compound & symmetry & method & result \\
\hline
Fe2Al13 & P-1 & r²SCAN & stiffness matrix element C44 57.3 GPa; stiffness matrix element C55 66.1 GPa; stiffness matrix element C66 62.8 GPa; stiffness matrix element C14 -5.5 GPa; stiffness matrix element C15 -3.4 GPa; stiffness matrix element C16 -4.0 GPa \\
Ir2CuAl4 & R-3m & r²SCAN & stiffness matrix element C11 306 GPa; stiffness matrix element C12 136 GPa; stiffness matrix element C13 102 GPa; stiffness matrix element C33 280 GPa; stiffness matrix element C44 64.6 GPa; stiffness matrix element C14 -1.8 GPa \\
Ca5Al2N4 & #64 & r²SCAN & stiffness matrix element C44 50.5 GPa; stiffness matrix element C55 55.9 GPa; stiffness matrix element C66 51.2 GPa \\
Ni7Pt2Cu & #2 & r²SCAN & stiffness matrix element C11 340 GPa; stiffness matrix element C12 115 GPa; stiffness matrix element C13 158 GPa; stiffness matrix element C22 338 GPa; stiffness matrix element C23 127 GPa; stiffness matrix element C33 332 GPa \\
SrS3 & #113 & r²SCAN & stiffness matrix element C11 75.0 GPa; stiffness matrix element C12 44.3 GPa; stiffness matrix element C13 18.8 GPa; stiffness matrix element C33 74.1 GPa; stiffness matrix element C44 22.4 GPa; stiffness matrix element C66 44.3 GPa \\
Ir5Ga6 & Immm & r²SCAN & stiffness matrix element C44 67.0 GPa; stiffness matrix element C55 65.3 GPa; stiffness matrix element C66 76.4 GPa \\
TiNiRuIr & #47 & r²SCAN & stiffness matrix element C44 175 GPa; stiffness matrix element C55 182 GPa; stiffness matrix element C66 180 GPa \\
Ag3AsS4 & #31 & r²SCAN & stiffness matrix element C11 62.6 GPa; stiffness matrix element C12 44.5 GPa; stiffness matrix element C13 26.8 GPa; stiffness matrix element C22 75.6 GPa; stiffness matrix element C23 46.2 GPa; stiffness matrix element C33 63.3 GPa \\
Zn2MoO4(SeO3) & #4 & r²SCAN & stiffness matrix element C46 0.4 GPa \\
C6H6AgNO3S & #14 & r2SCAN+rVV10 & stiffness matrix element C44 7.1 GPa; stiffness matrix element C55 11.2 GPa; stiffness matrix element C66 8.3 GPa; stiffness matrix element C15 9.4 GPa; stiffness matrix element C25 -1.0 GPa; stiffness matrix element C35 2.7 GPa \\
Hf2ZrTaN4 & #10 & r²SCAN & stiffness matrix element C11 498 GPa; stiffness matrix element C12 169 GPa; stiffness matrix element C13 212 GPa; stiffness matrix element C22 498 GPa; stiffness matrix element C23 212 GPa; stiffness matrix element C33 438 GPa \\
Ba2N2F & #15 & r²SCAN & stiffness matrix element C11 59.2 GPa; stiffness matrix element C12 25.5 GPa; stiffness matrix element C13 28.6 GPa; stiffness matrix element C22 65.9 GPa; stiffness matrix element C23 36.9 GPa; stiffness matrix element C33 93.2 GPa \\
Ba2AlS4 & #2 & r2SCAN+rVV10 & stiffness matrix element C11 78.9 GPa; stiffness matrix element C12 29.6 GPa; stiffness matrix element C13 21.6 GPa; stiffness matrix element C22 51.9 GPa; stiffness matrix element C23 33.9 GPa; stiffness matrix element C33 79.4 GPa \\
Sc2ZrNbO & #123 & r²SCAN & stiffness matrix element C11 187 GPa; stiffness matrix element C12 97.5 GPa; stiffness matrix element C13 90.6 GPa; stiffness matrix element C33 191 GPa; stiffness matrix element C44 88.4 GPa; stiffness matrix element C66 73.7 GPa \\
La3Mo4O16F & P-1 & r²SCAN & stiffness matrix element C44 22.2 GPa; stiffness matrix element C55 31.5 GPa; stiffness matrix element C66 14.3 GPa; stiffness matrix element C14 2.0 GPa; stiffness matrix element C15 0.1 GPa; stiffness matrix element C16 2.9 GPa \\
C4H12N2O13Sr2 & P-1 & r2SCAN+rVV10 & stiffness matrix element C45 -4.1 GPa; stiffness matrix element C46 4.9 GPa; stiffness matrix element C56 -3.5 GPa \\
C8H4F6N4Zn & P64 & r2SCAN+rVV10 & stiffness matrix element C11 18.1 GPa; stiffness matrix element C12 13.5 GPa; stiffness matrix element C13 25.8 GPa; stiffness matrix element C33 66.8 GPa; stiffness matrix element C44 6.2 GPa \\
ScPdAl3 & #62 & r²SCAN & stiffness matrix element C11 186 GPa; stiffness matrix element C12 74.1 GPa; stiffness matrix element C13 68.2 GPa; stiffness matrix element C22 149 GPa; stiffness matrix element C23 79.5 GPa; stiffness matrix element C33 163 GPa \\
VWMo & #12 & r²SCAN & stiffness matrix element C46 -2.3 GPa \\
La2Co2O5 & Pnma & r2SCAN+U & stiffness matrix element C44 42.9 GPa; stiffness matrix element C55 56.2 GPa; stiffness matrix element C66 40.1 GPa \\
Sr3In2Sn & #65 & r²SCAN & stiffness matrix element C11 64.9 GPa; stiffness matrix element C12 15.6 GPa; stiffness matrix element C13 25.8 GPa; stiffness matrix element C22 49.4 GPa \\
NbVF6 & #2 & r2SCAN+U & stiffness matrix element C44 36.1 GPa; stiffness matrix element C55 29.3 GPa; stiffness matrix element C66 27.2 GPa; stiffness matrix element C14 -17.8 GPa; stiffness matrix element C15 3.7 GPa; stiffness matrix element C16 1.1 GPa \\
MgAg4In & #12 & r²SCAN & stiffness matrix element C46 -9.7 GPa \\
CrTi5N6 & C2/m & r²SCAN & stiffness matrix element C44 215 GPa; stiffness matrix element C55 221 GPa; stiffness matrix element C66 193 GPa; stiffness matrix element C15 -37.8 GPa; stiffness matrix element C25 35.2 GPa; stiffness matrix element C35 3.5 GPa \\
Ti4SnSiN2 & P-6m2 & r²SCAN & stiffness matrix element C11 260 GPa; stiffness matrix element C12 105 GPa; stiffness matrix element C13 128 GPa; stiffness matrix element C33 308 GPa; stiffness matrix element C44 123 GPa \\
MgNiCuZn & #216 & r²SCAN & stiffness matrix element C11 130 GPa; stiffness matrix element C12 109 GPa; stiffness matrix element C44 87.0 GPa \\
Sc2Hf2C3 & C2/m & r²SCAN & stiffness matrix element C11 327 GPa; stiffness matrix element C12 76.0 GPa; stiffness matrix element C13 60.2 GPa; stiffness matrix element C22 347 GPa; stiffness matrix element C23 64.9 GPa; stiffness matrix element C33 309 GPa \\
Pt3CuB & C2/m & r²SCAN & stiffness matrix element C11 329 GPa; stiffness matrix element C12 179 GPa; stiffness matrix element C13 126 GPa; stiffness matrix element C22 313 GPa; stiffness matrix element C23 131 GPa; stiffness matrix element C33 315 GPa \\
CaLaCrTaO6 & #7 & r2SCAN+U & stiffness matrix element C46 -8.2 GPa \\
PtSi & #129 & r²SCAN & stiffness matrix element C11 251 GPa; stiffness matrix element C12 161 GPa; stiffness matrix element C13 134 GPa; stiffness matrix element C33 442 GPa; stiffness matrix element C44 106 GPa; stiffness matrix element C66 106 GPa \\
Pd4PtCu5 & #123 & r²SCAN & stiffness matrix element C11 202 GPa; stiffness matrix element C12 171 GPa; stiffness matrix element C13 172 GPa; stiffness matrix element C33 200 GPa; stiffness matrix element C44 101 GPa; stiffness matrix element C66 97.6 GPa \\
CsMn(SCN)3 & #14 & r²SCAN & stiffness matrix element C44 5.8 GPa; stiffness matrix element C55 2.4 GPa; stiffness matrix element C66 7.5 GPa; stiffness matrix element C15 -0.1 GPa; stiffness matrix element C25 0.5 GPa; stiffness matrix element C35 0.6 GPa \\